DFT results

Within r2SCAN, Sr2MnMoN4 in Pmmn (remark: elastically unstable) is found to have a 11 component of the elastic stiffness tensor in Voigt notation of 180 GPa, a 12 component of the elastic stiffness tensor in Voigt notation of 48.1 GPa, a 13 component of the elastic stiffness tensor in Voigt notation of 45.1 GPa, a 22 component of the elastic stiffness tensor in Voigt notation of 178 GPa, a 23 component of the elastic stiffness tensor in Voigt notation of 81.8 GPa and a 33 component of the elastic stiffness tensor in Voigt notation of 177 GPa.
Ag5Au3S4 in P1 was studied in r2SCAN, where its 45 component of the elastic stiffness tensor in Voigt notation equals 3.6 GPa, its 46 component of the elastic stiffness tensor in Voigt notation equals 3.4 GPa and its 56 component of the elastic stiffness tensor in Voigt notation equals 1.3 GPa.
Within r2SCAN, Mo2Rh in I4/mmm is found to have a 11 component of the elastic stiffness tensor in Voigt notation of 568 GPa, a 12 component of the elastic stiffness tensor in Voigt notation of 89.0 GPa, a 13 component of the elastic stiffness tensor in Voigt notation of 183 GPa, a 33 component of the elastic stiffness tensor in Voigt notation of 473 GPa, a 44 component of the elastic stiffness tensor in Voigt notation of 75.4 GPa and a 66 component of the elastic stiffness tensor in Voigt notation of 10.8 GPa.
CaMnRhP2 in I-4m2 was studied in r2SCAN, where its 11 component of the elastic stiffness tensor in Voigt notation equals 194 GPa, its 12 component of the elastic stiffness tensor in Voigt notation equals 56.3 GPa, its 13 component of the elastic stiffness tensor in Voigt notation equals 70.9 GPa, its 33 component of the elastic stiffness tensor in Voigt notation equals 180 GPa, its 44 component of the elastic stiffness tensor in Voigt notation equals 76.0 GPa and its 66 component of the elastic stiffness tensor in Voigt notation equals 58.1 GPa.
SmB2C2 in P4/mbm was studied in r2SCAN, where its 11 component of the elastic stiffness tensor in Voigt notation equals 499 GPa, its 12 component of the elastic stiffness tensor in Voigt notation equals 191 GPa, its 13 component of the elastic stiffness tensor in Voigt notation equals 53.0 GPa, its 33 component of the elastic stiffness tensor in Voigt notation equals 230 GPa, its 44 component of the elastic stiffness tensor in Voigt notation equals 102 GPa and its 66 component of the elastic stiffness tensor in Voigt notation equals 184 GPa.
Within r2SCAN+U, MnAlO4 in I41md is found to have a 11 component of the elastic stiffness tensor in Voigt notation of 453 GPa, a 12 component of the elastic stiffness tensor in Voigt notation of 65.5 GPa, a 13 component of the elastic stiffness tensor in Voigt notation of 125 GPa, a 33 component of the elastic stiffness tensor in Voigt notation of 462 GPa, a 44 component of the elastic stiffness tensor in Voigt notation of 114 GPa and a 66 component of the elastic stiffness tensor in Voigt notation of 39.3 GPa.
LiNb3O8 in Cm was studied in r2SCAN, where its 44 component of the elastic stiffness tensor in Voigt notation equals 35.6 GPa, its 55 component of the elastic stiffness tensor in Voigt notation equals 30.8 GPa, its 66 component of the elastic stiffness tensor in Voigt notation equals 40.0 GPa, its 15 component of the elastic stiffness tensor in Voigt notation equals -6.2 GPa, its 25 component of the elastic stiffness tensor in Voigt notation equals -11.5 GPa and its 35 component of the elastic stiffness tensor in Voigt notation equals 7.0 GPa.
NiGa2Se4 in P1 was studied in r2SCAN, where its 11 component of the elastic stiffness tensor in Voigt notation equals 57.2 GPa, its 12 component of the elastic stiffness tensor in Voigt notation equals 30.9 GPa, its 13 component of the elastic stiffness tensor in Voigt notation equals 36.5 GPa, its 22 component of the elastic stiffness tensor in Voigt notation equals 73.7 GPa, its 23 component of the elastic stiffness tensor in Voigt notation equals 22.6 GPa and its 33 component of the elastic stiffness tensor in Voigt notation equals 73.5 GPa.